Q: What does r2SCAN meta-GGA give for Y4Ir2Ga in R-3m?
A: The energy above the ground-state hull is 62 meV atom⁻¹, the cohesive energy of the solid is 5.56 eV per atom, the density of states at the Fermi level is 0.52 per eV per atom, the unrenormalized Sommerfeld coefficient γ0 is 8.54 mJ/(mol K²), the ρ is 8.29 g/cm3 and the ΔHf (incl. SOC) is -0.758 eV per atom.

Task: estimate the r2SCAN meta-GGA result for Mg8SnBi2 in C2/m.
Answer: energy above the ground-state hull 113 meV atom⁻¹, cohesive energy of the solid 2.06 eV per atom, density of states at the Fermi level 0.38 per eV per atom, unrenormalized Sommerfeld coefficient γ0 9.8 mJ/(mol K²), ρ 4.58 g/cm3 and ΔHf (incl. SOC) -0.093 eV per atom

Task: estimate the r2SCAN meta-GGA result for CNGS (Ca3Ga3NbSi2O14).
Answer: isochoric molar heat capacity at 50 K 69 J/(mol K), isochoric molar heat capacity at 100 K 177 J/(mol K), isochoric molar heat capacity at 200 K 324 J/(mol K), isochoric molar heat capacity at 298 K 412 J/(mol K), isochoric molar heat capacity at 600 K 518 J/(mol K) and isochoric molar heat capacity at 1000 K 552 J/(mol K)

Task: estimate the PBEsol+DMFT result for Pt4NiCu4 in I4/mmm.
Answer: γel 17.955 mJ/(mol K²)